* Pt5Ag [P4/mmm]: r2SCAN unscreened intraband plasma energy 6.16 eV, lowest of the three principal unscreened plasma energies 4.60 eV, LSPR quality factor −ε′/ε″ (λ = 633 nm) 0.96, total solar absorptance of an opaque surface 23 %, visible transmittance T_vis at a film thickness of 10 nm 20 %, hyperbolic window width 0.00 eV
* YAg6Zn6 [Immm]: r2SCAN unscreened intraband plasma energy 5.08 eV, lowest of the three principal unscreened plasma energies 4.84 eV, ħω of the lowest plasmon 8.58 eV, LSPR quality factor −ε′/ε″ (λ = 633 nm) 1.2, total solar absorptance of an opaque surface 24 %, visible transmittance T_vis at a film thickness of 10 nm 31 %
* Ni5RuAl6 [Cmmm]: r2SCAN unscreened intraband plasma energy 5.01 eV, lowest of the three principal unscreened plasma energies 4.64 eV, ħω of the lowest plasmon 19.75 eV, LSPR quality factor −ε′/ε″ (λ = 633 nm) 0.11, total solar absorptance of an opaque surface 39 %, visible transmittance T_vis at a film thickness of 10 nm 38 %
* rhombohedral C1 Hf2 Te1 [R3m]: r2SCAN unscreened intraband plasma energy 3.03 eV, lowest of the three principal unscreened plasma energies 2.61 eV, ħω of the lowest plasmon 19.90 eV, interband transition threshold 0.35 eV, total solar absorptance of an opaque surface 53 %, visible transmittance T_vis at a film thickness of 10 nm 34 %
* Ag3Au3In [P63/m]: r2SCAN unscreened intraband plasma energy 6.47 eV, lowest of the three principal unscreened plasma energies 5.83 eV, LSPR quality factor −ε′/ε″ (λ = 633 nm) 2.9, total solar absorptance of an opaque surface 18 %, visible transmittance T_vis at a film thickness of 10 nm 43 %, hyperbolic window width 0.00 eV
* Ta2Mo [P4/mmm]: r2SCAN unscreened intraband plasma energy 6.77 eV, lowest of the three principal unscreened plasma energies 5.07 eV, ħω of the lowest plasmon 14.63 eV, LSPR quality factor −ε′/ε″ (λ = 633 nm) 0.15, total solar absorptance of an opaque surface 35 %, visible transmittance T_vis at a film thickness of 10 nm 25 %
* tetragonal yttrium platinum selenide Y5PtSe4 [I4/mmm]: r2SCAN unscreened intraband plasma energy 3.69 eV, lowest of the three principal unscreened plasma energies 2.77 eV, ħω of the lowest plasmon 15.43 eV, LSPR quality factor −ε′/ε″ (λ = 633 nm) 0.25, total solar absorptance of an opaque surface 47 %, visible transmittance T_vis at a film thickness of 10 nm 64 %
* rhombohedral gold indium silicide Au6In2Si [R-3m]: r2SCAN unscreened intraband plasma energy 5.66 eV, lowest of the three principal unscreened plasma energies 5.57 eV, ħω of the lowest plasmon 10.56 eV, LSPR quality factor −ε′/ε″ (λ = 633 nm) 0.94, total solar absorptance of an opaque surface 26 %, visible transmittance T_vis at a film thickness of 10 nm 23 %
* orthorhombic divanadium phosphide [Pnma]: r2SCAN unscreened intraband plasma energy 3.70 eV, lowest of the three principal unscreened plasma energies 3.52 eV, ħω of the lowest plasmon 22.57 eV, LSPR quality factor −ε′/ε″ (λ = 633 nm) 0.09, total solar absorptance of an opaque surface 38 %, visible transmittance T_vis at a film thickness of 10 nm 21 %
* tetragonal intermetallic MoPd9Zn2 [P4/mmm]: r2SCAN unscreened intraband plasma energy 3.27 eV, lowest of the three principal unscreened plasma energies 2.14 eV, LSPR quality factor −ε′/ε″ (λ = 633 nm) 0.39, total solar absorptance of an opaque surface 33 %, visible transmittance T_vis at a film thickness of 10 nm 16 %, hyperbolic window width 0.00 eV
* tetragonal lanthanum europium ruthenium silicide LaEuRu4Si4 [P4/mmm]: r2SCAN unscreened intraband plasma energy 3.59 eV, lowest of the three principal unscreened plasma energies 3.19 eV, ħω of the lowest plasmon 16.13 eV, total solar absorptance of an opaque surface 50 %, visible transmittance T_vis at a film thickness of 10 nm 29 %, hyperbolic window width 0.00 eV
* trigonal intermetallic MgNi2In2 [P-3m1]: r2SCAN unscreened intraband plasma energy 5.68 eV, lowest of the three principal unscreened plasma energies 5.63 eV, ħω of the lowest plasmon 12.78 eV, total solar absorptance of an opaque surface 43 %, visible transmittance T_vis at a film thickness of 10 nm 31 %, hyperbolic window width 0.00 eV